{"compound": "rhombohedral AuNa4P2Rb", "space_group": "#166", "method": "PET-MAD-S 1.6+D3(BJ) (machine-learned potential)", "elastic stiffness c44 [GPa]": 7.79, "Poisson's ratio from the Hill-averaged bulk and shear moduli": 0.255, "polycrystalline P-wave velocity [km/s]": 3.339, "transverse sound velocity vt of the polycrystalline aggregate [km/s]": 1.915, "Debye characteristic temperature from elastic data [K]": 217.3}
{"compound": "Gd2Ni2GeSi", "space_group": "P-6m2", "method": "PET-OMat-S (machine-learned potential)", "elastic stiffness c44 [GPa]": 39.84, "Poisson's ratio from the Hill-averaged bulk and shear moduli": 0.347, "polycrystalline P-wave velocity [km/s]": 4.048, "transverse sound velocity vt of the polycrystalline aggregate [km/s]": 1.957, "Debye characteristic temperature from elastic data [K]": 245.9}
{"compound": "tetragonal ordered InP0.8Sb0.2", "space_group": "#82", "method": "MACE-MPA-0 (machine-learned potential)", "elastic stiffness c44 [GPa]": 34.72, "highest Γ-point phonon frequency of the simulation cell [1/cm]": 315.3, "Poisson's ratio from the Hill-averaged bulk and shear moduli": 0.319, "empirical Vickers hardness estimate [GPa]": 3.824, "polycrystalline P-wave velocity [km/s]": 4.441, "transverse sound velocity vt of the polycrystalline aggregate [km/s]": 2.289}
{"compound": "tetragonal Au2In3Sb", "space_group": "#115", "method": "PET-OMat-S (machine-learned potential)", "elastic stiffness c44 [GPa]": 6.61, "Poisson's ratio from the Hill-averaged bulk and shear moduli": 0.422, "polycrystalline P-wave velocity [km/s]": 2.511, "transverse sound velocity vt of the polycrystalline aggregate [km/s]": 0.924, "Debye characteristic temperature from elastic data [K]": 106.4}
{"compound": "MnCo3Ga4", "space_group": "P4/mmm", "method": "PET-OMat-S (machine-learned potential)", "elastic stiffness c44 [GPa]": 92.39, "Poisson's ratio from the Hill-averaged bulk and shear moduli": 0.308, "polycrystalline P-wave velocity [km/s]": 5.227, "transverse sound velocity vt of the polycrystalline aggregate [km/s]": 2.752, "Debye characteristic temperature from elastic data [K]": 396.3}
{"compound": "TaNbW2", "space_group": "Fm-3m", "method": "optB88-vdW", "elastic stiffness c44 [GPa]": 68.96, "Poisson's ratio from the Hill-averaged bulk and shear moduli": 0.352, "polycrystalline P-wave velocity [km/s]": 4.734, "transverse sound velocity vt of the polycrystalline aggregate [km/s]": 2.261, "Debye characteristic temperature from elastic data [K]": 294.6}
{"compound": "rhombohedral CaLa2MnO6", "space_group": "#148", "method": "MACE-MPA-0 (machine-learned potential)", "elastic stiffness c44 [GPa]": 32.55, "Poisson's ratio from the Hill-averaged bulk and shear moduli": 0.356, "polycrystalline P-wave velocity [km/s]": 5.550, "transverse sound velocity vt of the polycrystalline aggregate [km/s]": 2.623, "Debye characteristic temperature from elastic data [K]": 369.6}
{"compound": "cubic AgCuMgSc", "space_group": "#216", "method": "DFT (PBEsol)", "elastic stiffness c44 [GPa]": 50.29, "Poisson's ratio from the Hill-averaged bulk and shear moduli": 0.323, "polycrystalline P-wave velocity [km/s]": 4.750, "transverse sound velocity vt of the polycrystalline aggregate [km/s]": 2.430, "Debye characteristic temperature from elastic data [K]": 314.4}
{"compound": "cubic AsNiSc", "space_group": "#216", "method": "DFT (PBEsol)", "elastic stiffness c44 [GPa]": 77.89, "Poisson's ratio from the Hill-averaged bulk and shear moduli": 0.258, "polycrystalline P-wave velocity [km/s]": 6.071, "transverse sound velocity vt of the polycrystalline aggregate [km/s]": 3.465, "Debye characteristic temperature from elastic data [K]": 455.7}
{"compound": "CoNi2Hg", "space_group": "P4/mmm", "system": "on the lattice of CoNi2Zn", "method": "PET-OMat-S (machine-learned potential)", "elastic stiffness c44 [GPa]": 123.0, "Poisson's ratio from the Hill-averaged bulk and shear moduli": 0.356, "polycrystalline P-wave velocity [km/s]": 5.691, "transverse sound velocity vt of the polycrystalline aggregate [km/s]": 2.689, "Debye characteristic temperature from elastic data [K]": 399.8}
{"compound": "hexagonal La2NiSi3", "space_group": "#189", "method": "PET-OMat-S (machine-learned potential)", "elastic stiffness c44 [GPa]": 33.00, "Poisson's ratio from the Hill-averaged bulk and shear moduli": 0.339, "polycrystalline P-wave velocity [km/s]": 4.539, "transverse sound velocity vt of the polycrystalline aggregate [km/s]": 2.239, "Debye characteristic temperature from elastic data [K]": 272.7}
{"compound": "trigonal BaCoFeO6", "space_group": "#149", "system": "at 1.5 GPa", "method": "DFT (r2SCAN)", "elastic stiffness c44 [GPa]": 38.80, "maximum local spin moment [μB]": 2.236, "Poisson's ratio from the Hill-averaged bulk and shear moduli": 0.335, "polycrystalline P-wave velocity [km/s]": 5.969, "transverse sound velocity vt of the polycrystalline aggregate [km/s]": 2.977, "Debye characteristic temperature from elastic data [K]": 421.6}
{"compound": "Tl2SbBi", "space_group": "I-42d", "method": "MACE-MPA-0 (machine-learned potential)", "elastic stiffness c44 [GPa]": 8.86, "Poisson's ratio from the Hill-averaged bulk and shear moduli": 0.388, "polycrystalline P-wave velocity [km/s]": 2.307, "transverse sound velocity vt of the polycrystalline aggregate [km/s]": 0.986, "Debye characteristic temperature from elastic data [K]": 97.07}
{"compound": "hexagonal F3Gd", "space_group": "#176", "method": "PET-OMat-S+D3(BJ) (machine-learned potential)", "elastic stiffness c44 [GPa]": 46.07, "Poisson's ratio from the Hill-averaged bulk and shear moduli": 0.310, "polycrystalline P-wave velocity [km/s]": 3.950, "transverse sound velocity vt of the polycrystalline aggregate [km/s]": 2.074, "Debye characteristic temperature from elastic data [K]": 284.8}
{"compound": "tetragonal Co4CuPt5", "space_group": "#123", "method": "MACE-MPA-0 (machine-learned potential)", "elastic stiffness c44 [GPa]": 121.6, "Poisson's ratio from the Hill-averaged bulk and shear moduli": 0.306, "polycrystalline P-wave velocity [km/s]": 4.792, "transverse sound velocity vt of the polycrystalline aggregate [km/s]": 2.533, "Debye characteristic temperature from elastic data [K]": 353.2}